DFT results

compound  symmetry  case  theory  remark  mean electron effective mass [electron masses]
ordered Sr0.5Ca0.5O  I4_1/amd, tetragonal  -  PBEsol  -  0.53
ScHI2  R3m  +3% shear strain between [1-100] and [0001]  HSE03  doubtful  1.00